First-principles data

lutetium scandium aluminum oxide (LuScAl₂O₆) [P-3m1, #164] by DFT-PBE => cell volume 110.9 Å³, number of formula units Z 1
intermetallic LaFe₂Ga [P6₃/mmc, #194] by DFT-r2SCAN (remark: doubtful) => unit cell volume 158.8 Å³, number of atoms in the cell 8
intermetallic Li₃Hg [Fm-3m, #225] by DFT-r2SCAN => volume of the unit cell 275.0 Å³, number of formula units Z 4
Ti₂CN [P3m1, #156] by GFN1-xTB (tight binding) => unit cell volume 114.4 Å³, number of atoms in the cell 12
LiTiIrSn [F-43m] by DFT-HSE06 => unit cell volume (Z = 4) 243.9 Å³
molybdenum phosphide [P6₃/mmc, #194] by DFT-PBE => cell volume V (Z = 2) 71.24 Å³
GeSeS [I212121] by PET-OMat-S (machine-learned potential) => volume of the unit cell (Z = 4) 333.1 Å³
NaAg₃SiSe₄ [P-43m, #215] by PET-OMAD-S (machine-learned potential) => unit cell volume 256.8 Å³, number of atoms in the cell 9
lithium zinc chromium fluoride (LiZnCrF₆) [P312, #149] by r2SCAN+U => cell volume V 99.81 Å³, number of formula units Z 1
stannite-type CZTS by PET-MAD-S 1.6 (machine-learned potential) => unit-cell volume 317.9 Å³, number of atoms in the cell 16, volume per atom 19.87 Å³
GaAlP2 [P3m1] by SevenNet-l3i5+D3(BJ) (machine-learned potential) => cell volume V (4 atoms) 80.79 Å³
palladium(II) bromide [C2/c, #15] by r2SCAN+rVV10 => unit cell volume (12 atoms) 321.6 Å³
ordered W₀.₂₅Mo₀.₇₅O₃ [Pm, #6] by r2SCAN+rVV10 => unit cell volume 197.1 Å³, number of atoms in the cell 16, volume per atom 12.32 Å³
tantalum silicide (TaSi) [I4₁md, #109] by SCAN => unit cell volume 133.5 Å³, number of formula units Z 4, volume per atom 16.68 Å³
intermetallic ScAgZnAl [F-43m, #216] by DFT-r2SCAN => volume of the conventional unit cell (16 atoms) 270.3 Å³
Hg₃As₄O₁₂Br₂ [P-1, #2] by r2SCAN+rVV10 => unit cell volume 574.1 Å³, number of formula units Z 2